{"formula": "orthorhombic CaBiGaO4", "sg": "Cmcm", "xc": "r2SCAN meta-GGA", "electron effective mass for density of states calculations [m_0]": 0.89, "electron effective density of states (Nc) at 300 K [cm^-3]": 2.1e+19, "energy separation between the two lowest conduction bands [eV]": 0.73, "hole effective mass [m_0]": 0.96, "m*_DOS,h [m_0]": 3.8, "N_v at 300 K [cm^-3]": 1.8e+20}
{"formula": "triclinic Na3MgRu2O6", "sg": "P-1", "xc": "r2SCAN meta-GGA", "electron effective mass for density of states calculations [m_0]": 7.8, "electron effective density of states (Nc) at 300 K [cm^-3]": 5.4e+20, "spacing of the two lowest conduction bands in the spin channel of the CBM [eV]": 0.31, "hole effective mass [m_0]": 29, "m*_DOS,h [m_0]": 21, "N_v at 300 K [cm^-3]": 2.4e+21}
{"formula": "monoclinic CaCr3(P2O7)2", "sg": "P21/c", "xc": "r²SCAN+U", "electron effective mass for density of states calculations [m_0]": 12, "electron effective density of states (Nc) at 300 K [cm^-3]": 9.8e+20, "spacing of the two lowest conduction bands in the spin channel of the CBM [eV]": 0.00, "m*_DOS,h [m_0]": 21, "N_v at 300 K [cm^-3]": 2.4e+21, "valence-band separation E_v1 − E_v2 within the VBM spin channel [eV]": 0.00}
{"formula": "monoclinic C13H8Cu2N3O4", "sg": "Cc", "xc": "r²SCAN+rVV10", "electron effective mass for density of states calculations [m_0]": 14, "electron effective density of states (Nc) at 300 K [cm^-3]": 1.2e+21, "spacing of the two lowest conduction bands in the spin channel of the CBM [eV]": 0.62, "hole effective mass [m_0]": 7.1, "m*_DOS,h [m_0]": 8.7, "N_v at 300 K [cm^-3]": 6.4e+20}
{"formula": "tetragonal CaBeAsF", "sg": "P4/nmm", "xc": "r2SCAN meta-GGA", "electron effective mass for density of states calculations [m_0]": 0.55, "electron effective density of states (Nc) at 300 K [cm^-3]": 1e+19, "energy separation between the two lowest conduction bands [eV]": 0.48, "hole effective mass [m_0]": 0.43, "m*_DOS,h [m_0]": 3.7, "N_v at 300 K [cm^-3]": 1.8e+20}
{"formula": "hexagonal Ba3Rh2WO9", "sg": "P63/mmc", "xc": "r2SCAN meta-GGA", "electron effective mass for density of states calculations [m_0]": 5.8, "electron effective density of states (Nc) at 300 K [cm^-3]": 3.5e+20, "energy separation between the two lowest conduction bands [eV]": 0.00, "hole effective mass [m_0]": 3.4, "m*_DOS,h [m_0]": 6.6, "N_v at 300 K [cm^-3]": 4.2e+20}
{"formula": "triclinic C24H46Cl2P2Pt", "sg": "P-1", "xc": "r²SCAN+rVV10", "electron effective mass for density of states calculations [m_0]": 13, "electron effective density of states (Nc) at 300 K [cm^-3]": 1.2e+21, "energy separation between the two lowest conduction bands [eV]": 0.98, "m*_DOS,h [m_0]": 22, "N_v at 300 K [cm^-3]": 2.7e+21, "valence-band separation E_v1 − E_v2 [eV]": 0.31}
{"formula": "LiMg2ReH6", "sg": "R-3m", "xc": "r2SCAN meta-GGA", "electron effective mass for density of states calculations [m_0]": 11, "electron effective density of states (Nc) at 300 K [cm^-3]": 8.7e+20, "energy separation between the two lowest conduction bands [eV]": 0.06, "hole effective mass [m_0]": 2.9, "m*_DOS,h [m_0]": 8.5, "N_v at 300 K [cm^-3]": 6.2e+20}